Q: What does r²SCAN+rVV10 give for KRaP in Pnma, no. 62?
A: The EFG tensor eigenvalue V_zz for K is -0.78 ×10²¹ V/m², the K-site field-gradient asymmetry parameter is 0.66, the absolute value of the nuclear quadrupole coupling constant of potassium is 1.13 MHz, the position of the highest-frequency peak in the potassium NQR spectrum is 0.607 MHz, the EFG tensor eigenvalue V_zz for Ra is 7.20 ×10²¹ V/m² and the Ra-site field-gradient asymmetry parameter is 0.36.

Task: estimate the r2SCAN result for SrHgO₂ in P6₃/mmc, no. 194 (on the lattice of CaHgO2).
Answer: lowest q = 0 optical phonon frequency ν_opt (minus sign if imaginary) -50.45 cm⁻¹, ε_∞ (isotropic average) 3.913 and long-wavelength refractive index n_∞ averaged over polarisation directions 1.978

Task: estimate the r2SCAN result for MgGaGeN3 in Cc.
Answer: total magnetic moment per atom 0.00 μ_B/atom

Q: What does r2SCAN give for Cr₂Pd₄Au₃ in C2/m, no. 12?
A: The d ln M/d ln V is 0.47 and the K is 156 GPa.

Q: What does r2SCAN give for the S–Se exchange defect in Be₂SeS in I-42d, no. 122 (charge: 0)?
A: The swap energy ΔE_swap for two nearby atoms is 0.05 eV.

Q: What does HSE06 give for As on Si's site next to a vacancy of Si in α-quartz SiO2 in P3221 (remark: As_Si–v_Si(-5) can rearrange into a lower defect; the host may rearrange around As_Si–v_Si(-5); As_Si–v_Si(-5) may not be converged)?
A: The metastable (−4/−5) transition level above the valence band is 6.50 eV and the metastable (−4/−5) transition level below the conduction band is 1.28 eV.

Task: estimate the HSE06 result for CaTiF₆ in R-3, no. 148.
Answer: calculated bandgap 7.16 eV

Task: estimate the HSE06 + spin-orbit coupling result for Si/Ge₀.₈₁₂₅Si₀.₁₈₇₅ on a (110) Si₀.₇₅Ge₀.₂₅ substrate.
Answer: conduction-band offset (Ge0.8125Si0.1875 minus Si) 0.302 eV, valence-band offset (Si minus Ge0.8125Si0.1875) -0.753 eV, calculated band gap E_g of Si 1.05 eV and calculated band gap E_g of Ge0.8125Si0.1875 0.601 eV